First-principles data

Q: What does r2SCAN meta-GGA give for ScZrPd [Cmcm]?
A: The resistivity times mean free path along worst axis is 44.2 ×10⁻¹⁶ Ω m².

Task: estimate the r2SCAN meta-GGA result for Lu3GaSe2 [Immm].
Answer: resistivity times mean free path along worst axis 52.4 ×10⁻¹⁶ Ω m²

Q: What does r2SCAN meta-GGA give for ScV2Fe9 [R-3m]?
A: The resistivity times mean free path along worst axis is 30.3 ×10⁻¹⁶ Ω m² and the spin polarisation of current is 64 %.

Task: estimate the r2SCAN meta-GGA result for LaNiCuGa2 [P4/nmm].
Answer: resistivity times mean free path along worst axis 22.6 ×10⁻¹⁶ Ω m²

Task: estimate the r2SCAN meta-GGA result for Hf2ZrFe2Pd2As4 [Pm].
Answer: resistivity times mean free path along worst axis 161 ×10⁻¹⁶ Ω m² and spin polarisation of current -26 %

Task: estimate the r2SCAN meta-GGA result for SrCa2LaIn4 [R-3m].
Answer: resistivity times mean free path along worst axis 17.6 ×10⁻¹⁶ Ω m²

Q: What does r2SCAN meta-GGA give for YMgSn [P-62m]?
A: The resistivity times mean free path along worst axis is 49.0 ×10⁻¹⁶ Ω m² and the spin polarisation of current is 10 %.

Task: estimate the r2SCAN meta-GGA result for Mg2RhAu5 [Pbam].
Answer: resistivity times mean free path along worst axis 28.7 ×10⁻¹⁶ Ω m²